First-principles data

crystal & symmetry & method & result \\
\hline
Hg$_2$SbI$_2$ & P$\bar{1}$, #2 & vdW-DF3-opt1 & conventional cell volume 347.9 Å³; number of atoms in the cell 10 \\
AgMgF$_5$ & C2/c, #15 & r²SCAN & conventional cell volume 373.8 Å³; number of atoms in the cell 28 \\
Sn2Ge3S2Te3 & Cm & r²SCAN & conventional cell volume 543.8 Å³; number of formula units Z 2 \\
Zr$_5$Te$_4$ & I4/m, #87 & r²SCAN & conventional cell volume 457.9 Å³; number of formula units Z 2 \\
LaIn$_6$ & P4/nbm, #125 & PET-OMat-S (machine-learned potential) & conventional cell volume (Z = 2) 393.7 Å³ \\
GeMn$_2$SiY & #107 & r²SCAN & conventional cell volume (Z = 2) 174.0 Å³ \\
GeHf$_2$C$_2$Sn & P3m1, #156 & LDA & conventional cell volume (6 atoms) 106.3 Å³ \\
BaScAs & P4/nmm, #129 & r²SCAN & conventional cell volume (6 atoms) 203.4 Å³; volume per atom 33.89 Å³ \\
FePd$_6$Bi & Fm$\bar{3}$m, #225 & r²SCAN & conventional cell volume (Z = 4) 505.6 Å³ \\
La2TaN3O & Immm & PBEsol & conventional cell volume (Z = 2) 204.1 Å³ \\
BaMnNi$_3$ZnGaGeAs & P4/nmm, #129 & r²SCAN & conventional cell volume (Z = 2) 310.5 Å³; volume per atom 17.25 Å³ \\
ScBi3S6 & R-3 & LDA & conventional cell volume (hexagonal axes, Z = 6) 1515 Å³ \\